NaLi₅Cl₆ [C2/m]
functional: DFT-LDA
volume of the unit cell (Z = 2): 388.6 Å³
volume per atom: 16.19 Å³

PdPb₂O₃ [Immm]
functional: DFT (r2SCAN)
volume of the unit cell: 187.8 Å³
number of formula units Z: 2

Cu₉O₈ [P1̄]
functional: DFT (r2SCAN)
volume of the unit cell: 203.5 Å³
number of atoms in the cell: 17

MoW3Rh8 [P-1]
functional: MACE-MPA-0 (machine-learned potential)
volume of the unit cell: 350.1 Å³
number of formula units Z: 2

Au₄Te₂SeS [Cm]
functional: DFT (PBEsol)
volume of the unit cell: 383.5 Å³
number of atoms in the cell: 16

InB₅P₆ [R3]
functional: DFT (r2SCAN)
volume of the unit cell (hexagonal axes, Z = 3): 490.3 Å³

NbZrCa₂N₄ [P2/m]
functional: DFT (r2SCAN)
volume of the unit cell: 101.1 Å³
number of formula units Z: 1
volume per atom: 12.64 Å³

zinc-blende BeS
functional: r2SCAN+D3(BJ)
volume of the unit cell (8 atoms): 114.4 Å³

IrSbXeF12 [Cc]
functional: r2SCAN+rVV10
volume of the unit cell: 926.4 Å³
number of atoms in the cell: 60

CaLa2Ni2 [Cmmm]
functional: DFT (PBEsol)
volume of the unit cell (Z = 2): 254.0 Å³
volume per atom: 25.40 Å³

ZnAg₄Gd [F4̄3m]
functional: DFT (r2SCAN)
volume of the unit cell (24 atoms): 468.2 Å³
volume per atom: 19.51 Å³

TiSiO4 [P63mc]
functional: MACE-MPA-0 (machine-learned potential)
volume of the unit cell (Z = 2): 250.1 Å³

Ag₃LiO₂ [Ibam]
functional: SevenNet-l3i5+D3(BJ) (machine-learned potential)
volume of the unit cell (24 atoms): 335.6 Å³
volume per atom: 13.98 Å³

ZnSrBaTeO₆ [F4̄3m]
functional: revTPSS
volume of the unit cell: 528.6 Å³
number of atoms in the cell: 40
volume per atom: 13.22 Å³

AlZn₂Nb [P4/mmm]
functional: DFT (r2SCAN)
volume of the unit cell (4 atoms): 60.08 Å³
volume per atom: 15.02 Å³

V2GaC [P63/mmc]
functional: DFT (r2SCAN)
volume of the unit cell (Z = 2): 94.24 Å³
volume per atom: 11.78 Å³